Calculated properties

Task: estimate the r2SCAN+SOC result for rhombohedral Th2Co17.
Answer: magnetocrystalline anisotropy energy per unit volume 0.94 MJ/m³, MAE 0.084 meV per magnetic atom, μ₀H_a 1.9 T, dimensionless magnetic hardness (κ) 0.86, theoretical limit of the magnetic energy product (BH)_max 318 kJ/m³ and spin-only magnetisation 1.26 T
As measured, it has a magnetic anisotropy constant of -0.53 MJ/m³ (298 K) and a saturation moment per atom of 1.27 μB (Th2Zn17 type, 0 K).

Q: What does r2SCAN give for SrPdAl4 (Pmma)?
A: The shear modulus is 39.7 GPa, the tensile modulus is 96.3 GPa, the Poisson's ratio is 0.21, the ρ_calc is 4.15 g/cm^3, the incompressibility K is 48.3 GPa and the Ranganathan–Ostoja-Starzewski anisotropy index is 1.4.